| formula | space group | case | method | remark | result |
|---|---|---|---|---|---|
| hexagonal Co12Nb2P7 | No. 174 | - | r²SCAN | - | mean Bader basin volume V_Bader of Nb 13.1 Å^3; mean Bader basin volume V_Bader of Co 9.8 Å^3; mean Bader basin volume V_Bader of P 13.0 Å^3 |
| orthorhombic Ni3Lu2B6 | No. 65 | - | r²SCAN | - | interband ε_2 at 0.5 eV 45; interband ε_2 at 0.75 eV 37; interband ε_2 at 1 eV 33; interband ε_2 at 1.25 eV 35; interband ε_2 at 1.5 eV 30; interband ε_2 at 2 eV 19 |
| monoclinic Ti4Ba4Ge5O22 | No. 12 | (2 0 -1) facet | r²SCAN | - | E_surf 0.9 J/m^2 |
| orthorhombic Hg2AgBS4 | No. 31 | V_B center, at the chemical potential limit most favorable to the defect | r2SCAN with HSE06 band edges | further charges may be stable | ΔE_f(q = +1) with the Fermi energy at the VBM 0.91 eV; ΔE_f(q = -1) with the Fermi energy at the VBM 2.87 eV; ΔE_f(q = -2) with the Fermi energy at the VBM 4.88 eV; ΔE_f(q = -3) with the Fermi energy at the VBM 5.51 eV |
| monoclinic SnZn9S10 | No. 5 | - | a learned potential, on slabs that it relaxed and DFT didn't | - | area-weighted surface energy of the Wulff shape (MLIP-relaxed slabs, no DFT relaxation) 0.51 J/m^2; relative area of the predominant {hkl} family on the equilibrium crystal shape (ECS), from MLIP-optimized slabs without DFT reoptimization 54 %; flatness of the equilibrium crystal shape from slabs relaxed with a machine-learning potential rather than DFT 1.54; equilibrium crystal shape (ECS) elongation from MLFF-relaxed slabs without DFT relaxation 1.01; equilibrium morphology sphericity (slabs optimised by ML potential, not by DFT) 0.80 |
| monoclinic Ti3Cu2O8 | No. 12 | - | r2SCAN+U | - | largest atom-resolved magnetic moment 0.71 μ_B; saturation magnetization 0.00 T; E(lowest non-FM order) − E(FM) -5 meV per magnetic atom |
| NbTe3O9 | Cc | - | r²SCAN | - | ΔE_hull 99 meV per atom; cohesive energy 4.42 eV atom⁻¹; density 5.26 g/cm³; SOC-corrected formation energy -1.425 eV atom⁻¹ |
| cubic zirconium oxysulfide | - | - | r²SCAN | - | absolute value of eQV_zz/h at the oxygen nucleus 1.55 MHz; highest pure quadrupole resonance frequency of oxygen 0.466 MHz; electric field gradient V_zz at S -1.86 ×10²¹ V/m²; EFG asymmetry parameter η at the S site 0.00; absolute value of eQV_zz/h at the sulfur nucleus 3.12 MHz; highest pure quadrupole resonance frequency of sulfur 1.56 MHz |
| trigonal Pb2BaCs3F9 | No. 164 | - | r²SCAN | - | number of 6p electrons per lead atom in filled states 0.7; lead 6p band centre (filled states only, valence band top at zero) -4.03 eV; number of 2p electrons per fluorine atom in filled states 5.7; fluorine 2p band centre (filled states only, valence band top at zero) -3.25 eV |
| orthorhombic Cu3MgSc4 | No. 47 | - | r²SCAN | - | spectral extent of optical hyperbolicity 0.00 eV; mean imaginary part of the interband dielectric function from 800 to 2500 nm 27 |
| hexagonal InSc3N2 | No. 194 | Cl_i center | r²SCAN | with the framework broken | single-atom chlorine binding energy in the host -0.95 eV |
| trigonal AuPtAgF6 | No. 163 | - | r²SCAN | - | electric field gradient V_zz at Ag 5.64 ×10²¹ V/m²; EFG asymmetry parameter η at the Ag site 0.00; electric field gradient V_zz at F 20.4 ×10²¹ V/m²; EFG asymmetry parameter η at the F site 0.30 |
| monoclinic Sn3Ba2O8 | No. 12 | Sn_i center, at the chemical potential limit most favorable to the defect | r2SCAN with HSE06 band edges | - | ΔE_f(q = +4) with the Fermi energy at the VBM -7.25 eV |
| Sr2ScAlSe5 | Cmc21 | (100) surface, ending in Sr2ScAlSe5 over Sr2ScAlSe5, from the bulk band edges | HSE | - | surface electron affinity (EA) 3.1 eV |
| trigonal OsSrTeO6 | No. 149 | - | r²SCAN | - | ΔE_hull 24 meV per atom; cohesive energy 4.91 eV atom⁻¹; density 6.42 g/cm³; SOC-corrected formation energy -1.653 eV atom⁻¹ |
| yavapaiite-type BaGeP2O8 | - | electrons | r2SCAN + spin-orbit coupling | - | thermopower at 900 K for a doping level of 1e+18 cm⁻³ -637 μV K⁻¹; thermopower at 900 K for a doping level of 1e+19 cm⁻³ -440 μV K⁻¹; thermopower at 900 K for a doping level of 1e+20 cm⁻³ -257 μV K⁻¹; thermopower at 900 K for a doping level of 1e+21 cm⁻³ -122 μV K⁻¹ |
| tetragonal Pt6Rh2Fe | No. 136 | - | r2SCAN + spin-orbit coupling | - | MAE per unit volume -1.13 MJ/m³; magnetic anisotropy energy (MAE) -0.93 meV per magnetic atom; magnetization due to electron spin 0.51 T |
| tetragonal Sc2Ba2O5 | No. 123 | P = 3 GPa | rigid-ion Morse (force field) | - | volume 16 Å3/atom |
| MnCr2Te4 | Fd-3m | - | r2SCAN+rVV10 | - | electric field gradient V_zz at Mn 0.00 ×10²¹ V/m²; electric field gradient V_zz at Cr -1.06 ×10²¹ V/m²; EFG asymmetry parameter η at the Cr site 0.00; absolute value of eQV_zz/h at the chromium nucleus 3.84 MHz; highest pure quadrupole resonance frequency of chromium 1.92 MHz; electric field gradient V_zz at Te 2.76 ×10²¹ V/m² |
| orthorhombic InBiBa2S5 | No. 36 | Pb_Bi center, at the chemical potential limit most favorable to the defect | r2SCAN+rVV10 with HSE06 band edges | - | ΔE_f(q = +1) with the Fermi energy at the VBM 0.07 eV; ΔE_f(q = 0) with the Fermi energy at the VBM 0.49 eV; ΔE_f(q = -1) with the Fermi energy at the VBM 1.18 eV |
| trigonal MoTaTi | No. 156 | - | r²SCAN | - | volume 17 Å3/atom |
| Y3InO6 | P1 | - | r²SCAN | - | shear modulus G 61 GPa; Young's modulus 162 GPa |
| Ta2SbAsO10 | P-4 | - | r2SCAN+D3(BJ)-ATM | doubtful | reciprocal of the direction-averaged inverse hole effective mass 2.795 m₀ |
| monoclinic Cr5NiS8 | No. 10 | - | r²SCAN | metallic, and in good metals electrons carry most of the heat | B/G ratio 1.60; longitudinal sound velocity 6.07 km s⁻¹; shear sound velocity 3.54 km s⁻¹; average sound speed v_avg 3.93 km s⁻¹; Debye temperature θ_D 458 K; amorphous limit of the lattice thermal conductivity 1.1 W/m-K |
| CsKAg2O4 | C2 | -1% biaxial strain in the (001) plane | GGA-PBEsol | - | computed direct band gap 1.495 eV |
| hexagonal CuPd2Mg3Y3 | No. 189 | - | r²SCAN | - | formation energy from the elements -0.5 eV atom⁻¹ |
| orthorhombic WVO4 | No. 65 | (1 0 0) facet, top layer O, then VWO2 | r²SCAN | - | magnetic moment within the atomic spheres of the uppermost V atoms 1.00 μ_B |
| monoclinic RuGd2O6 | No. 15 | 155Gd Mössbauer spectrum | r²SCAN | - | mean isomer shift δ with respect to a source in SmPd3 0.54 mm/s |
| KNbSe3 | R-3 | - | r²SCAN | - | static dielectric constant ε_0 14 |
| AgAlTe2 (101)/Sb2Te3 (0001) heterojunction | - | - | r2SCAN+rVV10 with HSE06 band edges | - | valence band offset (AgAlTe2 relative to Sb2Te3) -0.388 eV; conduction band offset (AgAlTe2 relative to Sb2Te3) 1.36 eV |
| tetragonal PdRh2Hf | No. 123 | - | r²SCAN | - | N(E_F) 0.84 per eV per atom |
| tetragonal magnesium antimonate (MgSb2O6) | No. 136 | temperature: 300, mass of: Sb, mass: 300.0 | Boltzmann equation in r2SCAN, with Sb's mass set to 300 | - | coherence fraction κ_C/(κ_P + κ_C) at 300 K from r2SCAN BTE calculations with one element's mass modified 0.94 %; four-phonon scattering fraction for heat-carrying modes at 300 K from the Boltzmann transport equation with r2SCAN and an altered atomic mass for one element 2.5 %; phonon MFP at 50% κ_L accumulation at 300 K from the r2SCAN BTE with the atomic mass of one element modified 143.4 nm; BTE-calculated LTC along the a axis at 300 K using r2SCAN with one element assigned a different mass 26.46 W/m-K; κ_L along b at 300 K (r2SCAN, phonon BTE, modified mass for one element) 26.46 W/m-K; κ_ph ∥ c (300 K, phonon BTE, DFT-r2SCAN, modified mass for one element) 29.12 W/m-K |